First-principles data

CrAsO4 (Pnma) | r²SCAN+U (remark: the magnetic order is undecided) | net magnetization 0.50 μ_B/atom
Na$_3$BiO$_4$ (P2/c) | r²SCAN | rms displacement u$_{rms}$ of Na along [100] at T = 298 K 0.112 Å | Na rms displacement from equilibrium along b, ⟨u_b²⟩^(1/2), at 298 K 0.113 Å | rms displacement of Na along c at 298 K 0.114 Å | rms displacement u$_{rms}$ of Bi along [100] at T = 298 K 0.073 Å | Bi rms displacement from equilibrium along b, ⟨u_b²⟩^(1/2), at 298 K 0.066 Å | rms displacement of Bi along c at 298 K 0.062 Å
La3AuIn3 (C2/m) | r²SCAN | N(E$_F$) including spin-orbit coupling 0.61 per eV per atom
Fm-3m SrS(100) on P42/ncm AuI(001) | r²SCAN+rVV10 with HSE06 band edges | E$_v$(SrS) - E$_v$(AuI) -0.113 eV | E$_c$(SrS) - E$_c$(AuI) 1.20 eV
SnSbAsSe (R3m) | r²SCAN+rVV10 | volume 35.4 Å³/atom
Mg4Hg2Si (P4/mmm) | r²SCAN | width of the photon-energy interval showing hyperbolic behaviour 0.47 eV | CIELAB chroma 7 | L* value 81 | a* 1 | b* -7 | lowest principal plasma energy 2.69 eV
RbCu2Br3 (Cmcm) | HSE | computed E$_{gap}$ 3.40 eV
Al$_5$N$_2$PAs$_2$ (Imm2) | PET-MAD-S 1.6 (machine-learned potential) | volume 16.5 Å³/atom
Cs$_2$NaMnBr$_6$ (P-3m1) | r²SCAN+U+rVV10 | volume 32.3 Å³/atom
Fe$_2$Ni$_9$Cu (P4/mmm) | PET-OMat-S (machine-learned potential) | C44 130.2 GPa | VRH Poisson's ratio 0.283 | polycrystalline longitudinal elastic wave velocity v$_l$ 5.843 km s⁻¹ | aggregate shear-wave velocity V$_S$ 3.216 km s⁻¹ | θ$_D$^el 480.1 K
(0 2 1) Cu$_5$As$_2$ surface (Ibam) | r²SCAN | surface energy γ 0.71 J m⁻²
CdSb2Se2S2 (R-3m), (0001) surface | r²SCAN+rVV10 | surface ionisation energy 5.44 eV
Ag$_9$Al$_2$Sn (P4/mmm) | r²SCAN | absorptive part of the interband relative permittivity at 0.5 eV 76 | absorptive part of the interband relative permittivity at 0.75 eV 32 | absorptive part of the interband relative permittivity at 1 eV 31 | absorptive part of the interband relative permittivity at 1.25 eV 22 | absorptive part of the interband relative permittivity at 1.5 eV 14 | absorptive part of the interband relative permittivity at 2 eV 7.0
HfNi$_5$Pt$_6$ (Cmmm) | r²SCAN | net magnetization 0.43 μ_B/atom
Ta$_6$CrRh (I4/mmm) | r²SCAN | volume 16.6 Å³/atom
Na$_2$PuCl$_5$ (Cmcm) | r²SCAN+rVV10 | electron effective mass along a 5.7 m₀ | electron m* (∥ c) 20 m₀
Ag6SF5 (C2/m) | r²SCAN | absorptive part of the interband relative permittivity at 3 eV 1.5 | absorptive part of the interband relative permittivity at 5 eV 3.4
NaRhSi2O6 (C2/c) | r²SCAN | electron effective mass for density of states calculations 3.3 m₀ | effective density of states for electrons at room temperature 1.5e+20 per cm³ | gap to the next-higher conduction band 0.00 eV | effective mass of holes 7.2 m₀ | m$_h$* (DOS) 14 m₀ | N$_V$ (300 K) 1.3e+21 per cm³
Al2O3 (R-3c), C migration by the vacancy mechanism, corundum, on O's site, paired with a vacancy of O, charge 0 | r²SCAN | ΔE$_m$ for 3D migration 2.93 eV | highest TS energy among impurity hops 2.93 eV
Y$_2$PtAg (Amm2) | r²SCAN | modulus of rigidity 27.3 GPa | Young's modulus 74.3 GPa | transverse contraction ratio 0.36 | mass density 8.59 g/cm^3 | bulk modulus 88.1 GPa | universal anisotropy index A^U 0.43
RbAg$_2$BiBr$_6$ (R3) | r²SCAN shifted to the HSE06 gap+SOC | computed absorption threshold measured from the band-gap energy 0.04 eV | optical absorption edge at 10 μm⁻¹ (direct transitions only) 3.17 eV | α at 589 nm (direct transitions only) 0.00 per μm | maximum theoretical PV efficiency for a 0.5-micrometer-thick absorber (direct absorption only) 12.3 %
W4MoGe3 (I4/mcm) | PET-MAD-S 1.6 (machine-learned potential) | C44 81.43 GPa | VRH Poisson's ratio 0.302 | polycrystalline longitudinal elastic wave velocity v$_l$ 4.936 km s⁻¹ | aggregate shear-wave velocity V$_S$ 2.631 km s⁻¹ | θ$_D$^el 354.6 K
CaLaCrMoO$_6$ (Pc) | r²SCAN+U and HSE06 (remark: signs depend on the cell's orientation) | piezoelectric tensor component e$_{31}$ -0.06 C/m2 | piezoelectric tensor component e$_{32}$ -0.04 C/m2 | piezoelectric tensor component e$_{33}$ 0.05 C/m2 | piezoelectric tensor component e$_{35}$ 0.04 C/m2
BaNb7O9 (P4/mmm) | phonons alone in r²SCAN, at 300 K | electron MFP at room temperature (r²SCAN, incl. SOC correction if any) 8.9 nm | ρ$_{ph}$(300 K) 35.45 μΩ cm
NiP$_2$ (Pnnm) | r²SCAN | 3d orbital population per Ni atom (occupied states) 8.7 | DOS-weighted average of E − E$_F$ over occupied Ni 3d states -3.54 eV | 3p orbital population per P atom (occupied states) 3.5 | DOS-weighted average of E − E$_F$ over occupied P 3p states -4.47 eV
NdNiB$_5$O$_{10}$ (P2$_1$/c) | r²SCAN+U | nearest-neighbour bond length d(B–O) 1.34 Å | nearest-neighbour bond length d(Ni–O) 2.04 Å | nearest-neighbour bond length d(Nd–O) 2.32 Å
YCu$_3$Co$_4$O$_{12}$ (Im-3) | r²SCAN+U | formation energy from the elements -1.38 eV/atom
NbCo$_4$Ga$_3$ (R-3m) | r²SCAN | N(E$_F$) 0.38 per eV per atom
CaIn2O4 (Fd-3m), interstitial In | DD-RSH-CAM (remark: further charges may be stable) | (+/3+) CTL above the VBM 4.19 eV | (+/3+) CTL below the CBM 0.75 eV | (0/+) CTL above the VBM 4.89 eV | (0/+) CTL below the CBM 0.05 eV
Hf$_2$ZrNi$_2$Pt$_2$As$_4$ (Pm) | r²SCAN | nearest-neighbour bond length d(Ni–As) 2.35 Å | nearest-neighbour bond length d(Pt–As) 2.46 Å | nearest-neighbour bond length d(Hf–As) 2.61 Å | nearest-neighbour bond length d(Zr–As) 2.72 Å | nearest-neighbour bond length d(Hf–Ni) 2.74 Å
Sc$_8$C$_2$N$_3$ (C2/m) | r²SCAN | electron population outside the atomic regions per formula unit 1.94
Ti2Al (Cmcm) | MACE-MPA-0 (machine-learned potential) | volume 16.5 Å³/atom